Calculated properties

Compound	Symmetry	Case	Theory	Remark	Result	lab value
Cr3MgO24S6	P1, No. 1	-	r²SCAN+U	-	energy above hull 75 meV/atom; density 2.88 g/cm³	-
AsTiZr	I4/mmm, No. 139	at p = 15 GPa	MACE-MPA-0 (machine-learned potential)	without LO-TO splitting	highest zone-center phonon 352 cm⁻¹	-
AsRhV	Pnma, No. 62	-	r²SCAN	-	field gradient Vzz (V) 2.14 ×10²¹ V/m²; field gradient's asymmetry (V) 0.55; quadrupole coupling size (V) 2.69 MHz; highest NQR line (V) 0.558 MHz; field gradient Vzz (Rh) 0.67 ×10²¹ V/m²; field gradient's asymmetry (Rh) 0.85	-
kyanite (Al2O5Si)	-	-	r²SCAN shifted to the HSE06 gap	-	refractive index at long wavelengths 1.67; electronic permittivity 2.80; refractive index at 589 nm 1.68; birefringence at long wavelengths 0.016; birefringence at 589 nm 0.017; Abbe number 94	refractive index 1.722 (kyanite, triclinic, at 589 nm, single value for biaxial crystal), size of the birefringence 0.016 (kyanite, single crystal, at 589 nm)
Al8MnPt2	Immm, No. 71	-	r²SCAN	-	mean Bader basin volume (Mn) 17.0 Å³; mean Bader basin volume (Pt) 35.4 Å³; mean Bader basin volume (Al) 9.9 Å³	-
GaMg3Pd3	R-3m, No. 166	-	r²SCAN	-	states at the Fermi level per eV per atom of its element (Pd 4d) 0.20; states at the Fermi level per eV per atom of its element (Ga 4s) 0.18; states at the Fermi level per eV per atom of its element (Ga 4p) 0.57	-
Ca2K2O7Si2	C2/m, No. 12	-	r²SCAN	-	shear modulus 33 GPa; Young's modulus 86 GPa	-
CrHP2O7·7H2O	P-1, No. 2	-	r²SCAN+U+rVV10	-	field gradient Vzz (Cr) 0.59 ×10²¹ V/m²; field gradient's asymmetry (Cr) 0.52; quadrupole coupling size (Cr) 2.15 MHz; highest NQR line (Cr) 1.12 MHz	-
LuAl	Pbcm	-	r²SCAN	-	elastic constant (C44) 46.9 GPa; elastic constant (C55) 38.2 GPa; elastic constant (C66) 56.8 GPa	-
Ni2P2Tm	I4/mmm, No. 139	-	r²SCAN	-	resistivity times mean free path along worst axis 17.9 ×10⁻¹⁶ Ω m²	-
GaMn	I41/amd, No. 141	-	r²SCAN	-	absorption of a small sphere in water (400 to 700 nm) 17 μm²/μm³; absorption of a small sphere in water (700 to 1350 nm) 5.4 μm²/μm³	-
CdNa4P2	R-3m, No. 166	-	r²SCAN+rVV10 shifted to the HSE06 gap	-	theoretical onset above band gap 0.54 eV; onset of direct absorption at 10 per μm 2.63 eV; direct absorption at 589 nm 2.2 per μm; efficiency of an ideal solar cell 0.5 μm thick by direct absorption 17.1 %	-
Cu4LaRh	Cmmm, No. 65	-	r²SCAN	-	field gradient Vzz (La) 8.45 ×10²¹ V/m²; field gradient's asymmetry (La) 0.90; quadrupole coupling size (La) 42.1 MHz; highest NQR line (La) 8.25 MHz; field gradient Vzz (Rh) -11.0 ×10²¹ V/m²; field gradient's asymmetry (Rh) 0.78	-
AgAuF5	C2/c, No. 15	-	HSE06	-	sizes of the largest moments within atomic spheres (Ag) 0.58 μB	-
MnRhO2(SeO3)	P1	-	r²SCAN+U+rVV10	the magnetic order is undecided	largest atomic moment 4.25 μB; magnetisation 0.09 T; size of the spin polarisation at Fermi level 25 %; lead of parallel spins over the best other order -11 meV per magnetic atom	-
ordered Mg0.25Cd0.75Te	P-43m, No. 215	lithium at the cadmium position (Li_Cd), growth conditions most conducive to defect formation	r²SCAN+rVV10 with HSE06 band edges	further charges may be stable	formation energy with Fermi level at valence band top (charge +1) 1.38 eV; formation energy with Fermi level at valence band top (charge 0) 1.09 eV; formation energy with Fermi level at valence band top (charge -1) 1.24 eV	-
ordered Y3CTe0.5Se1.5	C2/m, No. 12	-	r²SCAN	-	nearest neighbours (Y–C) 2.44 Å; nearest neighbours (Y–Se) 2.76 Å; nearest neighbours (Y–Te) 2.96 Å	-
GeTa2V3	R-3m, No. 166	-	mBEEF	-	volume 14.7 Å³ per atom	-
Ag3Li2O6Pu	C2/m, No. 12	-	r²SCAN	without LO-TO splitting	highest zone-center phonon 668 cm⁻¹	-
BrRb3S	Pnma, No. 62	-	r²SCAN+rVV10	-	formation energy -1.50 eV per atom	-
silver tetracyanoborate (AgBC4N4)	P-43m, No. 215	-	r²SCAN	-	elastic constant (C11) 38.7 GPa; elastic constant (C12) 35.4 GPa; elastic constant (C44) 4.8 GPa	-
ordered Ba0.25Ca0.75Se	P63/mmc, No. 194	T = 300 K	r²SCAN+rVV10	-	lattice thermal conductivity within one 100 nm grain (a) 3.9 W/(m K); lattice thermal conductivity within one 100 nm grain (b) 3.9 W/(m K); lattice thermal conductivity within one 100 nm grain (c) 2.7 W/(m K)	-
ordered TiGa1.5Al0.5	Cmmm, No. 65	-	r²SCAN	-	elastic constant (C44) 85.2 GPa; elastic constant (C55) 91.1 GPa; elastic constant (C66) 72.7 GPa	-
Rh4Ni	I4/m	-	HSE06	-	lowest optical phonon at the zone centre (negative if imaginary) 133.6 cm⁻¹	-